anticotunnite Li2O, uniaxial strain ε = +0.75% along [001] by PBEsol+D3(BJ) (remark: doubtful) -> mh* (harmonic average over directions) 1.496 m_0
Mo6GeSi (space group Pm-3) by PBEsol -> average volume per atom 14.6 A^3/atom
S impurity on a mixed (Ge,Si) site at the interface between CoSi2(001) and Si0.5Ge0.5(001), incorporated dose: 0.81x10^14 at/cm2 by r2SCAN (remark: another sort of site lies lower; a nearly equal site gives another shift; the contact is strongly strained; an idealized interface; this method failed its lab check) -> interfacial segregation energy relative to bulk Si0.5Ge0.5 -1.85 eV, interfacial segregation energy relative to bulk CoSi2 -1.02 eV
Y3Ir2In3 (space group P-62m) by r2SCAN -> dimensionless electron–phonon coupling (EPC) strength λ 0.65, proportion of the total e-ph coupling strength λ carried by the three lowest-lying branches 37 %, Tc 1.8 K, anisotropic superconducting transition temperature 2.2 K, superconducting transition temperature from the McMillan formula 2.0 K, Tc (Allen-Dynes) 2.1 K
Hf2Pt2In (space group P4/mbm) by r2SCAN -> average Bader volume of Hf 13.3 Å^3, average Bader volume of Pt 23.7 Å^3, average Bader volume of In 21.5 Å^3
Ca2Pd4GaSb3 (space group #115) by r2SCAN -> wavelength of the dip in reflectivity 430 nm, reflectance at the dip 26 %
MgTi2FeIr2Ga2 (space group P-4m2) by r2SCAN -> modulus of the gallium nuclear quadrupole coupling e²Qq/h 2.12 MHz, highest-frequency Ga NQR line 1.07 MHz
MoTeSe (space group #160) by r²SCAN+rVV10 and r²SCAN (remark: signs depend on the cell's orientation) -> piezoelectric matrix element d15 (strain-charge form) 4.9 pC/N, piezoelectric matrix element d22 (strain-charge form) -5.0 pC/N, piezoelectric matrix element d31 (strain-charge form) -0.6 pC/N, piezoelectric matrix element d33 (strain-charge form) 10.8 pC/N